Calculated properties

VOF3 [P21/c]
functional: r²SCAN
band edge's slope at 300 K (valence edge at a fixed lattice): 0.74 meV/K
band edge's zero point shift (valence edge at a fixed lattice): 487 meV
band edge's shift at 300 K (valence edge at a fixed lattice): 634 meV

Er6Ni2Ga [Immm]
functional: r²SCAN
plasma frequency: 1.78 eV
rms Fermi velocity: 1.85 ×10⁵ m/s
resistivity times mean free path: 32.2 ×10⁻¹⁶ Ω m²
lowest plasma frequency: 1.66 eV
highest plasma frequency: 2.01 eV
resistivity times mean free path along best axis: 26.2 ×10⁻¹⁶ Ω m²

Be4CdTe5 [I-4m2]
functional: HISS
mean electron effective mass: 0.37 m_e

Pd2Au3In2 [C2/m]
functional: r²SCAN
interband ε2 (0.5 eV): 65
interband ε2 (0.75 eV): 27
interband ε2 (1 eV): 22
interband ε2 (1.25 eV): 16
interband ε2 (1.5 eV): 12
interband ε2 (2 eV): 8.5

BiP5O14 [Pnma]
functional: r²SCAN
field gradient Vzz (Bi): 14.0 ×10²¹ V/m²
field gradient's asymmetry (Bi): 0.15
quadrupole coupling size (Bi): 143 MHz
highest NQR line (Bi): 23.8 MHz

Sc4TiCd5 [P4/mmm], -0.5% biaxial strain in the (110) plane
functional: HISS
net magnetic moment: 0.14 μB/atom

Zr2CuAg [Pmma]
functional: r²SCAN
electrons per atom (filled shells, Zr 4d): 3.1
band centre from the Fermi level (filled shells, Zr 4d): -1.65 eV
electrons per atom (filled shells, Cu 3d): 9.7
band centre from the Fermi level (filled shells, Cu 3d): -3.16 eV
electrons per atom (filled shells, Ag 4d): 9.7
band centre from the Fermi level (filled shells, Ag 4d): -5.65 eV

Cu4O3 [I41/amd], Cr substituting for Cu (2-fold site), 1 in 16
functional: r²SCAN
density of states within about 0.4 eV of the Fermi level: 0.230 states/eV per atom
spin polarisation near the Fermi level: -3.02 %
net spin moment of the cell: 11.57 μB

CdHgZnSe3 [Cm]
functional: PET-OMat-S (machine-learned potential)
volume: 27.9 Å³/atom

Na2BeGeSe3S [P1], +1.5% biaxial strain in the (001) plane, other dimensions held
functional: GGA-PBEsol
static dielectric constant: 11.2

La2PtAu [Amm2]
functional: GGA-PBEsol
lowest optical phonon at the zone centre (negative if imaginary): 55.71 cm⁻¹
electron-phonon coupling constant λ: 0.520
electrons' mean free path at 300 K: 4.784 nm

MgCd2Te3 [Cc]
functional: r2SCAN + SOC
undoped Seebeck coefficient (900 K): -565 μV/K

Hf7ZrO16 [P1], hole carriers
functional: HSE06 + SOC
highest power factor over relaxation time (300 K): 14 ×10¹⁰ W/(m K² s)
highest power factor over relaxation time (600 K): 30 ×10¹⁰ W/(m K² s)
highest power factor over relaxation time (900 K): 36 ×10¹⁰ W/(m K² s)

Nb2V3Mo6 [C2/m]
functional: r²SCAN
elastic constant (C44): 95.3 GPa
elastic constant (C55): 106 GPa
elastic constant (C66): 90.1 GPa
elastic constant (C15): 23.8 GPa
elastic constant (C25): -28.2 GPa
elastic constant (C35): 5.4 GPa

Ca5VO6 [C2/m]
functional: HSE06
free path beyond which half of the heat is carried at 300 K by the Boltzmann equation in HSE06: 63.1 nm
share of the heat-carrying phonons' scattering that is by four-phonon collisions at 300 K by the Boltzmann equation in HSE06: 7.2 %

α-Ga(111) on rhombohedral RbNdS2(10-14)
functional: r2SCAN+rVV10
remark: this method failed a lab check: work of separation
work of separation: 0.74 J/m²

ScNbCoRu [F-43m]
functional: r²SCAN
volume: 15.5 Å³/atom

Pt2ZrGa [P63/mmc]
functional: r²SCAN
quadrupole coupling size (Ga): 45.1 MHz
highest NQR line (Ga): 22.6 MHz

CoRuZnGe [F-43m]
functional: r²SCAN
electrons per atom (filled shells, Ge 4s): 1.4
band centre from the Fermi level (filled shells, Ge 4s): -10.03 eV
electrons per atom (filled shells, Ge 4p): 3.1
band centre from the Fermi level (filled shells, Ge 4p): -4.72 eV

Na4UO5 [I4/m]
functional: r²SCAN
electrons per atom (filled shells, U 6d): 1.8
band centre from the valence band top (filled shells, U 6d): -2.90 eV
electrons per atom (filled shells, U 5f): 2.5
band centre from the valence band top (filled shells, U 5f): -1.57 eV
electrons per atom (filled shells, O 2p): 4.8
band centre from the valence band top (filled shells, O 2p): -1.74 eV

Ba2PdAg3Sb4 [P-4m2], neutral Ag interstitial, 30-atom cell, from the pure elements
functional: HSE06
remark: doubtful: it includes the strain energy of another functional's geometry
formation energy: 0.68 eV

cubic CeO2, interstitial W atom
functional: HSE06
transition level above valence band (+3/+2): 2.18 eV
transition level below conduction band (+3/+2): 1.33 eV

CsCl-type ZrRh
functional: r²SCAN
remark: metallic, and in good metals electrons carry most of the heat
bulk over shear modulus: 8.00
longitudinal sound speed: 4.73 km/s
transverse sound speed: 1.55 km/s
mean sound speed: 1.76 km/s
Debye temperature: 202 K
minimum lattice thermal conductivity: 0.64 W/(m K)
experimental value: ZrRh (phase not stated): Debye temperature = 300 K (calorimetric)

BaTi(PO4)2 [C2/m], hole carriers
functional: HSE06 + SOC
highest power factor over relaxation time (300 K): 15 ×10¹⁰ W/(m K² s)
highest power factor over relaxation time (600 K): 27 ×10¹⁰ W/(m K² s)
highest power factor over relaxation time (900 K): 33 ×10¹⁰ W/(m K² s)